{"formula": "Mn1 O4 V2", "sg": "I4₁/amd", "case": "start: HSE06", "xc": "G0W0@HSE06", "band gap by G0W0 from HSE06 [eV]": 3.06, "least direct gap within one spin by G0W0 from HSE06 [eV]": 3.09, "splitting of the conduction edge between the spins by G0W0 from HSE06 [eV]": 0.13, "splitting of the valence edge between the spins by G0W0 from HSE06 [eV]": 0.93}
{"formula": "Cr1 In1 O3", "sg": "R-3", "case": "start: HSE06", "xc": "G0W0@HSE06", "band gap by G0W0 from HSE06 [eV]": 3.90, "least direct gap within one spin by G0W0 from HSE06 [eV]": 4.31, "splitting of the conduction edge between the spins by G0W0 from HSE06 [eV]": 0.14, "splitting of the valence edge between the spins by G0W0 from HSE06 [eV]": 1.69}